monoclinic LuAg5 (C2/m) by r²SCAN => unit cell volume (12 atoms) 223.6 Å³, volume per atom 18.63 Å³
hexagonal NbFeAs (P-62m) by PBE => unit cell volume 128.7 Å³, number of atoms in the cell 9